Computed values

compound & space group & theory & Au 5d partial density of states at the Fermi level per eV per Au atom & Ga 4s partial density of states at the Fermi level per eV per Ga atom & Ga 4p partial density of states at the Fermi level per eV per Ga atom & Al 3p partial density of states at the Fermi level per eV per Al atom \\
\hline
Au₂GaAl & P2₁/c & r2SCAN meta-GGA & 0.077 & 0.090 & 0.42 & 0.32 \\